Computed values

Li₄MgGe₂S₇ in No. 9; r²SCAN+SOC; valence spin splitting: 0.00 meV; conduction spin splitting: 3 meV
Cs₄CdBi₂ in No. 166; r²SCAN+SOC; valence spin splitting: 0.00 meV; valence spin splitting coefficient α: 0.00 eV Å; conduction spin splitting: 0.00 meV; conduction spin splitting coefficient α: 0.00 eV Å
InB₅O₈(OH)₂ in No. 5; r²SCAN+SOC; valence spin splitting: 3 meV; conduction spin splitting: 0.00 meV
K₂RaF₄ in No. 141; r²SCAN+SOC; valence spin splitting: 0.00 meV; valence spin splitting coefficient α: 0.00 eV Å; conduction spin splitting: 0.00 meV; conduction spin splitting coefficient α: 0.00 eV Å
CaYAgS₃ in No. 63; r²SCAN+SOC; valence spin splitting: 0.00 meV; valence spin splitting coefficient α: 0.00 eV Å; conduction spin splitting: 0.00 meV; conduction spin splitting coefficient α: 0.00 eV Å
Sr2BiBr in R-3m; r²SCAN+SOC; valence spin splitting: 0.00 meV; valence spin splitting coefficient α: 0.00 eV Å; conduction spin splitting: 0.00 meV; conduction spin splitting coefficient α: 0.00 eV Å
Y₂WO₆ in No. 19; r²SCAN+SOC; valence spin splitting: 0.00 meV; conduction spin splitting: 6 meV; conduction spin splitting coefficient α: 0.09 eV Å
C₁₄H₁₇NO₂ in No. 4; r²SCAN+SOC; valence spin splitting: 0.00 meV; conduction spin splitting: 0.00 meV
Tl3Mg2F7 in I4/mmm; r²SCAN+SOC; valence spin splitting: 0.00 meV; valence spin splitting coefficient α: 0.00 eV Å; conduction spin splitting: 0.00 meV; conduction spin splitting coefficient α: 0.00 eV Å
orthorhombic BeSiN₂ in No. 33; r²SCAN+SOC; valence spin splitting: 1 meV; valence spin splitting coefficient α: 0.05 eV Å; conduction spin splitting: 1 meV
BiGaSe3 in P21/m; r²SCAN+SOC; valence spin splitting: 0.00 meV; valence spin splitting coefficient α: 0.00 eV Å; conduction spin splitting: 0.00 meV; conduction spin splitting coefficient α: 0.00 eV Å
C₁₂H₁₄O₄S₃ in No. 2; r²SCAN+SOC; valence spin splitting: 0.00 meV; valence spin splitting coefficient α: 0.00 eV Å; conduction spin splitting: 0.00 meV; conduction spin splitting coefficient α: 0.00 eV Å
Na₄Lu(CO₃)₃F in No. 9; r²SCAN+SOC; valence spin splitting: 0.00 meV; conduction spin splitting: 0.00 meV
TiOF₂ in No. 20; r²SCAN+SOC; valence spin splitting: 9 meV; conduction spin splitting: 8 meV
BaIn₂(P₂O₇)₂ in No. 15; r²SCAN+SOC; valence spin splitting: 0.00 meV; valence spin splitting coefficient α: 0.00 eV Å; conduction spin splitting: 0.00 meV; conduction spin splitting coefficient α: 0.00 eV Å
AgAlCl4 in I-4; r²SCAN+SOC; valence spin splitting: 29 meV; valence spin splitting coefficient α: 0.18 eV Å; conduction spin splitting: 0.00 meV